Calculated properties

When rock-salt BaS is calculated with DFT (r2SCAN), the cell volume is 265.4 Å³, the number of atoms in the cell is 8 and the volume per atom is 33.18 Å³.
We ran SevenNet-0 (machine-learned potential) on rhombohedral LaAlRu$_2$O$_6$ [R3, No. 146] and found that its cell volume (hexagonal axes, Z = 3) is 339.2 Å³.
We ran DFT (PBE) on orthorhombic BaTiS$_3$ [Cmc2$_1$, No. 36] and found that its cell volume is 468.6 Å³ and its number of atoms in the cell is 20.
When cubic Zn$_3$BeSe$_4$ [P$\bar{4}$3m, No. 215] is calculated with DFT (LDA), the cell volume is 161.6 Å³ and the number of atoms in the cell is 8.